Calculated properties

At the PBE level, barium disilicate (BaSi2O5) in Cmc21 shows a unit cell volume (Z = 4) of 517.4 Å³.

At the PET-OMat-S (machine-learned potential) level, Nb4W5Co in P4/mmm shows a unit cell volume (10 atoms) of 164.4 Å³.

At the PBEsol level, Sc3In2Al2N7 in R-3m shows a unit cell volume (hexagonal axes, 42 atoms) of 450.8 Å³ and a volume per atom of 10.73 Å³.

According to GFN1-xTB (tight binding), ordered Sn0.5Ge0.5 in Pmma has a unit cell volume (4 atoms) of 113.2 Å³ and a volume per atom of 28.30 Å³.

At the r2SCAN level, Li6O2(O2) in P3112 shows a unit cell volume of 270.9 Å³, a number of formula units Z of 3 and a volume per atom of 9.030 Å³.

At the PBEsol level, TaMoIr3Co3 in Amm2 shows a unit cell volume (Z = 2) of 209.2 Å³.

According to PBE, PbMgTa2N4 in I-4m2 has a unit cell volume of 193.2 Å³ and a number of formula units Z of 2.

At the HSE06 level, Zn2PtO4 in Imma shows a unit cell volume (Z = 4) of 313.0 Å³.

At the HSE06 level, Cd3SeTe2 in Cc shows a unit cell volume of 794.3 Å³ and a number of atoms in the cell of 24.

At the r2SCAN level, Rh5B2 in C2/c shows a unit cell volume of 326.5 Å³ and a number of atoms in the cell of 28.

At the PET-MAD-S 1.6 (machine-learned potential) level, TaNb3V2C3 in P3m1 shows a unit cell volume of 117.3 Å³ and a number of atoms in the cell of 9.

At the r²SCAN+rVV10 level, bismuth oxysulfide (Bi2O2S) in Pnma shows a unit cell volume (20 atoms) of 351.6 Å³.

According to SevenNet-0 (machine-learned potential), LiNbS2 in P-3m1 has a unit cell volume (16 atoms) of 254.3 Å³ and a volume per atom of 15.89 Å³.

According to RPBE+D3, InGaAl2O6 in R3 has a unit cell volume (hexagonal axes, 30 atoms) of 317.8 Å³.

According to r2SCAN, epsilon-FeSi in P213 has a unit cell volume of 85.36 Å³ and a number of formula units Z of 4.

According to r2SCAN, Ba3SrMo4O16 in P1 has a unit cell volume of 389.3 Å³ and a number of formula units Z of 1.

At the vdW-DF3-opt1 level, CsCaLaCl6 in P312 shows a unit cell volume of 316.7 Å³ and a number of atoms in the cell of 9.

According to PBEsol, TaRh2 in Cmmm has a unit cell volume of 176.2 Å³ and a number of atoms in the cell of 12.

According to PET-OMAD-S (machine-learned potential), Y2Zn2Tl in P4/mbm has a unit cell volume of 221.3 Å³, a number of formula units Z of 2 and a volume per atom of 22.13 Å³.

According to MACE-MPA-0 (machine-learned potential), Ca4AgO5 in I4/m has a unit cell volume of 278.6 Å³ and a number of formula units Z of 2.

According to r2SCAN, KCoFeO4 in I-4 has a unit cell volume (14 atoms) of 241.1 Å³.

According to PBEsol, ordered Ga0.5Al0.5As in R3m has a unit cell volume (hexagonal axes, 24 atoms) of 547.4 Å³.

According to AM05, KYbSiS4 in P21 has a unit cell volume (14 atoms) of 344.7 Å³ and a volume per atom of 24.62 Å³.

At the r²SCAN+rVV10 level, AsSbSeTe2 in R3m shows a unit cell volume (hexagonal axes) of 431.6 Å³ and a number of formula units Z of 3.

At the r2SCAN level, Ti2Ni2In in P42/mnm shows a unit cell volume (Z = 4) of 294.4 Å³.

At the r2SCAN level, Ti2W8Fe5 in P42/mnm shows a unit cell volume (Z = 2) of 434.7 Å³ and a volume per atom of 14.49 Å³.

According to r2SCAN, Zn2HfSnO6 in R3 has a unit cell volume (hexagonal axes) of 342.2 Å³ and a number of atoms in the cell of 30.

At the r²SCAN+rVV10 level, lanthanum oxytelluride (La2O2Te) in I4/mmm shows a unit cell volume (Z = 2) of 221.2 Å³.

According to TM, β-beryllium oxide has a unit cell volume (8 atoms) of 57.20 Å³ and a volume per atom of 7.151 Å³.

According to r2SCAN, BaY2Si6 in R-3m has a unit cell volume (hexagonal axes) of 567.7 Å³ and a number of formula units Z of 3.

At the PBEsol level, GeRuSi in Pnma shows a unit cell volume of 175.0 Å³ and a number of formula units Z of 4.

According to MACE-MPA-0 (machine-learned potential), MgCd3S4 in P3m1 has a unit cell volume of 204.0 Å³ and a number of formula units Z of 1.